Calculated properties

formula  space group  functional  result
Ba2HOAt  C2/m, no. 12  r2SCAN+rVV10  RMS atomic displacement (Ba, a axis, 298 K) 0.120 Å; rms displacement of Ba along the b axis at 298 K 0.110 Å; √⟨u_c²⟩ of Ba at 298 K 0.120 Å; RMS atomic displacement (O, a axis, 298 K) 0.122 Å; rms displacement of O along the b axis at 298 K 0.119 Å; √⟨u_c²⟩ of O at 298 K 0.123 Å
Sr2Sn3O8  P63mc, no. 186  DFT-r2SCAN  √⟨u_c²⟩ of Sr at 298 K 0.089 Å; √⟨u_⊥c²⟩ of Sr at 298 K 0.090 Å; √⟨u_c²⟩ of Sn at 298 K 0.087 Å; √⟨u_⊥c²⟩ of Sn at 298 K 0.067 Å; √⟨u_c²⟩ of O at 298 K 0.101 Å; √⟨u_⊥c²⟩ of O at 298 K 0.087 Å
LaYV2O8  I-4m2, no. 119  DFT-r2SCAN  √⟨u_c²⟩ of O at 298 K 0.090 Å; √⟨u_⊥c²⟩ of O at 298 K 0.108 Å
BaBi2F12  P-1, no. 2  r2SCAN+rVV10  RMS atomic displacement (F, a axis, 298 K) 0.143 Å; rms displacement of F along the b axis at 298 K 0.138 Å; √⟨u_c²⟩ of F at 298 K 0.139 Å
calcium ferrite-type MgAl2O4  Pnma  DFT-r2SCAN  RMS atomic displacement (O, a axis, 298 K) 0.065 Å; rms displacement of O along the b axis at 298 K 0.059 Å; √⟨u_c²⟩ of O at 298 K 0.061 Å
Ni3AuSi6  R-3m  DFT-r2SCAN  √⟨u_c²⟩ of Ni at 298 K 0.063 Å; √⟨u_⊥c²⟩ of Ni at 298 K 0.070 Å; √⟨u_c²⟩ of Au at 298 K 0.060 Å; √⟨u_⊥c²⟩ of Au at 298 K 0.133 Å; √⟨u_c²⟩ of Si at 298 K 0.075 Å; √⟨u_⊥c²⟩ of Si at 298 K 0.071 Å
Nb3AlC2  P63/mmc  DFT-r2SCAN  √⟨u_c²⟩ of Nb at 298 K 0.052 Å; √⟨u_⊥c²⟩ of Nb at 298 K 0.049 Å; √⟨u_c²⟩ of Al at 298 K 0.060 Å; √⟨u_⊥c²⟩ of Al at 298 K 0.091 Å; √⟨u_c²⟩ of C at 298 K 0.061 Å; √⟨u_⊥c²⟩ of C at 298 K 0.058 Å
BaHo2PdO5  P4/mbm, no. 127  DFT-r2SCAN  √⟨u_c²⟩ of O at 298 K 0.083 Å; √⟨u_⊥c²⟩ of O at 298 K 0.090 Å